Crystal	Symmetry	Case	Functional	Result
ordered Mg$_{0.5}$Cd$_{0.5}$Te	No. 6	(10-1) surface, terminated by a half-occupied layer of Cd over 2 Te, from the bulk band edges	hybrid DFT (HSE06)	surface ionization energy 5.92 eV
RhCoLaAs$_2$	No. 129	-	DFT (r2SCAN)	electric field gradient V$_{zz}$ at La 1.40 ×10²¹ V/m²; (V$_{xx}$ − V$_{yy}$)/V$_{zz}$ at the La site 0.00; La NQCC (absolute value) 6.95 MHz; highest-frequency La NQR line 1.49 MHz; electric field gradient V$_{zz}$ at Co -5.63 ×10²¹ V/m²; (V$_{xx}$ − V$_{yy}$)/V$_{zz}$ at the Co site 0.00
CoMn$_3$V$_4$	No. 47	-	DFT (r2SCAN)	real part ε$_1$ of the complex permittivity for 633 nm light 6.0; imaginary part of the dielectric function at 633 nm 23
Ir$_6$Sc$_2$P	No. 225	-	DFT (r2SCAN)	Fermi-level DOS including spin-orbit effects 0.43 per eV per atom; atomisation energy per atom including spin-orbit effects 6.24 eV atom⁻¹
Sm4N2S3	C2/m	at 300 K	DFT (r2SCAN)	a-axis lattice thermal conductivity 5.1 W/(m K); b-axis lattice thermal conductivity 11 W/(m K); lattice thermal conductivity along [001] 5.8 W/(m K)
W$_2$Ba$_3$O$_9$	No. 167	p-type conduction	HSE06 + spin-orbit coupling	900 K Seebeck coefficient when doped to 1e+18 carriers per cubic centimeter 786 μV/K; 900 K Seebeck coefficient when doped to 1e+19 carriers per cubic centimeter 588 μV/K; 900 K Seebeck coefficient when doped to 1e+20 carriers per cubic centimeter 389 μV/K; 900 K Seebeck coefficient when doped to 1e+21 carriers per cubic centimeter 192 μV/K
Cu$_9$Mg$_2$Y	No. 194	-	DFT (r2SCAN)	volume 14.2 A^3/atom
Na3Mg2Ga9	Immm	-	DFT (r2SCAN)	crystallographic density D$_x$ 4.47 g cm⁻³; energy above the convex hull of competing phases 6 meV/atom; cohesive energy (E$_{coh}$) 2.49 eV atom⁻¹; D(E$_F$) 0.25 per eV per atom